Within PBEsol, Ti2Si2WC5 (P3m1, trigonal) is found to have a volume of the conventional unit cell (10 atoms) of 118.5 Å³.
Cd2Zn2SSe3 (P3m1, trigonal) was studied in MACE-MPA-0 (machine-learned potential), where its unit cell volume equals 207.3 Å³ and its number of formula units Z equals 1.
Mg2Ge3O8 (R-3m, rhombohedral) was studied in r2SCAN, where its cell volume V (hexagonal axes) equals 417.7 Å³, its number of formula units Z equals 3 and its volume per atom equals 10.71 Å³.
Within HSE06, ZrI2 (P21/m, monoclinic) is found to have a volume of the unit cell (Z = 2) of 219.2 Å³ and a volume per atom of 36.53 Å³.
Ba2ZrSnO6 (P-3m1, trigonal) was studied in HSEsol, where its unit cell volume equals 436.8 Å³ and its number of formula units Z equals 3.
Within r2SCAN, Ba3ZrTi2O9 (Cm, monoclinic) is found to have a unit cell volume of 404.7 Å³ and a number of atoms in the cell of 30.
Al5InAs6 (P-31m) was studied in PET-OMAD-S (machine-learned potential), where its conventional cell volume equals 226.9 Å³ and its number of formula units Z equals 1.
Within PBEsol, Zr2CN (P4/mmm, tetragonal) is found to have a unit-cell volume (4 atoms) of 49.11 Å³ and a volume per atom of 12.28 Å³.
Within r²SCAN+rVV10, ThAu2 (P6/mmm, hexagonal) is found to have a unit cell volume (3 atoms) of 67.02 Å³.
Within rev-vdW-DF2, ErTeI (Pmmn) is found to have a unit cell volume (Z = 2) of 221.0 Å³.
TiSnS4 (P-3m1, trigonal) was studied in PET-OMat-S+D3(BJ) (machine-learned potential), where its unit-cell volume equals 123.1 Å³, its number of atoms in the cell equals 6 and its volume per atom equals 20.52 Å³.
Within PBE+D3, CuBr (P42/m, tetragonal) is found to have a unit cell volume of 179.4 Å³, a number of atoms in the cell of 8 and a volume per atom of 22.43 Å³.
ZrCoBi (F-43m) was studied in r2SCAN, where its conventional cell volume (12 atoms) equals 236.6 Å³.
Sr3Pr4O9 (C2/m, monoclinic) was studied in r2SCAN, where its volume of the unit cell equals 546.2 Å³ and its number of atoms in the cell equals 32.
Within r²SCAN+rVV10, MoMnSb2 (P-3m1) is found to have a cell volume V of 85.80 Å³ and a number of formula units Z of 1.
Y6C3Te2 (R-3m, rhombohedral) was studied in r2SCAN, where its cell volume (hexagonal axes) equals 752.4 Å³, its number of atoms in the cell equals 33 and its volume per atom equals 22.80 Å³.
Sn2S3 (C2/m, monoclinic) was studied in r2SCAN, where its volume of the unit cell (20 atoms) equals 491.8 Å³.
SrCa3O4 (R-3m) was studied in SevenNet-l3i5+D3(BJ) (machine-learned potential), where its volume of the unit cell (hexagonal axes) equals 350.0 Å³ and its number of formula units Z equals 3.
Hf3P2S3 (P21/m, monoclinic) was studied in r²SCAN+rVV10, where its cell volume V equals 336.8 Å³ and its number of formula units Z equals 2.
PtCu3 (Pm-3m, cubic) was studied in HSE06, where its volume of the conventional unit cell (4 atoms) equals 51.20 Å³.
Within r2SCAN, FeBe4Si (F-43m) is found to have a unit cell volume of 196.1 Å³ and a number of formula units Z of 4.
Ti4AsTe5 (C2/m) was studied in r2SCAN, where its unit-cell volume (20 atoms) equals 487.6 Å³.
Dy2ZnGa2O7 (Pnnm, orthorhombic) was studied in r2SCAN, where its conventional cell volume equals 588.0 Å³, its number of formula units Z equals 4 and its volume per atom equals 12.25 Å³.
Within PBEsol, MgOsSi (Pnma) is found to have a volume of the unit cell of 176.4 Å³ and a number of atoms in the cell of 12.
CaAg5In (I-4m2, tetragonal) was studied in r2SCAN, where its unit-cell volume equals 282.5 Å³ and its number of formula units Z equals 2.
Within r²SCAN+U, La2CoAl2O7 (P-421m) is found to have a unit cell volume of 334.1 Å³ and a number of atoms in the cell of 24.
ScV2N2Br (P-6m2) was studied in AM05, where its cell volume V equals 76.05 Å³, its number of atoms in the cell equals 6 and its volume per atom equals 12.68 Å³.
Within PBE, CuPt-ordered InGaP2 (R3m, rhombohedral) is found to have a unit cell volume (hexagonal axes) of 283.5 Å³ and a number of formula units Z of 3.
211 MAX phase Ta2AlC was studied in PBE+D3, where its unit-cell volume equals 112.6 Å³ and its number of formula units Z equals 2.
Hf2Mn2Al3 (P6/mmm, hexagonal) was studied in r2SCAN (remark: not the ground state), where its unit-cell volume equals 119.7 Å³, its number of atoms in the cell equals 7 and its volume per atom equals 17.10 Å³.
TiPd5P (P4/mmm, tetragonal) was studied in r2SCAN, where its unit-cell volume (7 atoms) equals 104.5 Å³.
Bi3ScS6 (R-3) was studied in r²SCAN+rVV10, where its unit cell volume (hexagonal axes, Z = 6) equals 1562 Å³.